Simulation summary

[DFT-r2SCAN] Ag2Hg2SiSeS4 (P2_1): unit cell volume = 473.0 Å³, number of formula units Z = 2
[DFT-r2SCAN] CuF2 (Pa-3): conventional cell volume (Z = 4) = 122.6 Å³
[r²SCAN+rVV10] MgCdGe (F-43m): unit-cell volume (Z = 4) = 260.9 Å³
[PET-OMAD-S (machine-learned potential)] TiSnS4 (titanium tin sulfide) (I-4): volume of the conventional unit cell = 308.3 Å³, number of atoms in the cell = 12
[r²SCAN+rVV10] LiWO3 (lithium tungsten oxide) (P2_1/c): unit cell volume = 207.2 Å³, number of atoms in the cell = 20
[DFT (LDA)] SrTa2O6 (P4/mmm): unit-cell volume = 119.4 Å³, number of formula units Z = 1
[r²SCAN+rVV10] PtC (platinum carbide) (P3): unit-cell volume = 977.6 Å³, number of formula units Z = 40
[AM05] intermetallic LiTiPdTl (F-43m): conventional cell volume (Z = 4) = 255.0 Å³
[DFT-r2SCAN] Gd2H4Se (R-3m): unit cell volume (hexagonal axes) = 273.4 Å³, number of atoms in the cell = 21, volume per atom = 13.02 Å³
[MACE-MPA-0 (machine-learned potential)] cubic CsPbCl3 (Pm-3m): cell volume = 190.3 Å³, number of atoms in the cell = 5
[SevenNet-l3i5 (machine-learned potential)] GeSnSSe (R3m): cell volume (hexagonal axes) = 301.7 Å³, number of atoms in the cell = 12, volume per atom = 25.14 Å³
[DFT-r2SCAN] CaBi2 (Cmcm): cell volume V (12 atoms) = 375.3 Å³
[GFN1-xTB (tight binding)] MoSSe (P3m1) (remark: doubtful: it relaxed to a cell whose proportions differ from the given one's by over 8%): unit-cell volume = 227.6 Å³, number of atoms in the cell = 12, volume per atom = 18.97 Å³
[SevenNet-0 (machine-learned potential)] MgZrO3 (magnesium zirconate) (R3c): conventional cell volume (hexagonal axes) = 358.2 Å³, number of formula units Z = 6
[DFT-r2SCAN] Ca4Mg3PbGe4 (calcium magnesium lead germanide) (P-43m): unit cell volume (Z = 1) = 321.6 Å³
[GFN1-xTB (tight binding)] SiGe3C4 (P-43m): cell volume = 96.54 Å³, number of formula units Z = 1, volume per atom = 12.07 Å³
[DFT-r2SCAN] Cu (copper) (Fm-3m): conventional cell volume = 45.84 Å³, number of atoms in the cell = 4, volume per atom = 11.46 Å³
[DFT-r2SCAN] GaN (Fm-3c): unit cell volume = 3252 Å³, number of atoms in the cell = 192
[DFT-r2SCAN] intermetallic Nb2WMo4 (Fmm2): volume of the conventional unit cell (Z = 4) = 455.1 Å³
[DFT-PBEsol] B2 WMo (Pm-3m): unit-cell volume = 31.00 Å³, number of atoms in the cell = 2
[DFT-PBEsol] LuPb2AsO6 (P4/mmm): cell volume (10 atoms) = 133.7 Å³, volume per atom = 13.37 Å³
[DFT-r2SCAN] Rb3OCl (Cmcm): cell volume V = 607.2 Å³, number of formula units Z = 4, volume per atom = 30.36 Å³
[MACE-MPA-0 (machine-learned potential)] Ta4WC5 (R-3m): unit cell volume (hexagonal axes) = 331.2 Å³, number of atoms in the cell = 30, volume per atom = 11.04 Å³
[DFT-PBEsol] In3GaS4Te2 (P1): cell volume V (10 atoms) = 286.9 Å³